DFT results

Q: What does DFT (r2SCAN) give for TiTaWIr (space group #216)?
A: The average Bader volume per Ti atom is 9.1 Å3, the average Bader volume per Ta atom is 13.4 Å3, the average Bader volume per W atom is 18.8 Å3 and the average Bader volume per Ir atom is 21.8 Å3.

Task: estimate the r²SCAN+U result for TiSb3(PO4)6 (space group #146).
Answer: average Bader volume per Ti atom 6.8 Å3, average Bader volume per Sb atom 9.4 Å3, average Bader volume per P atom 2.8 Å3 and average Bader volume per O atom 16.0 Å3

Task: estimate the DFT (r2SCAN) result for Zr8Ni21 (space group #2).
Answer: average Bader volume per Zr atom 12.8 Å3 and average Bader volume per Ni atom 13.4 Å3

Q: What does DFT (r2SCAN) give for Sr2LuPaO6 (space group #14)?
A: The average Bader volume per Sr atom is 16.9 Å3, the average Bader volume per Lu atom is 11.8 Å3, the average Bader volume per Pa atom is 15.4 Å3 and the average Bader volume per O atom is 15.2 Å3.

Q: What does r²SCAN+rVV10 give for C11H8BrN3O (space group P-1)?
A: The average Bader volume per C atom is 9.3 Å3, the average Bader volume per H atom is 5.8 Å3, the average Bader volume per O atom is 18.5 Å3, the average Bader volume per N atom is 15.0 Å3 and the average Bader volume per Br atom is 34.8 Å3.

Q: What does r²SCAN+rVV10 give for In2HfI4Br2 (space group #12)?
A: The average Bader volume per In atom is 32.7 Å3, the average Bader volume per Hf atom is 13.4 Å3, the average Bader volume per I atom is 43.9 Å3 and the average Bader volume per Br atom is 36.4 Å3.

Task: estimate the DFT (r2SCAN) result for LaRh2In (space group P4/mmm).
Answer: average Bader volume per La atom 18.5 Å3, average Bader volume per Rh atom 20.3 Å3 and average Bader volume per In atom 18.5 Å3

Task: estimate the DFT (r2SCAN) result for Mg5Rh2Pd (space group #55).
Answer: average Bader volume per Mg atom 6.0 Å3, average Bader volume per Rh atom 34.8 Å3 and average Bader volume per Pd atom 30.4 Å3

Q: What does DFT (r2SCAN) give for LiNb3Cl8 (space group Cmce)?
A: The average Bader volume per Li atom is 3.7 Å3, the average Bader volume per Nb atom is 13.8 Å3 and the average Bader volume per Cl atom is 29.6 Å3.

Q: What does r²SCAN+U give for NaCu4(AsO4)3 (space group C2/c)?
A: The average Bader volume per Na atom is 8.8 Å3, the average Bader volume per Cu atom is 10.5 Å3, the average Bader volume per As atom is 7.6 Å3 and the average Bader volume per O atom is 14.0 Å3.

Task: estimate the DFT (r2SCAN) result for EuNi2P2 (space group I4/mmm).
Answer: average Bader volume per Eu atom 16.6 Å3, average Bader volume per Ni atom 11.6 Å3 and average Bader volume per P atom 16.7 Å3

Task: estimate the DFT (r2SCAN) result for AuIn3Sn (space group #12).
Answer: average Bader volume per Au atom 25.6 Å3, average Bader volume per In atom 24.9 Å3 and average Bader volume per Sn atom 27.9 Å3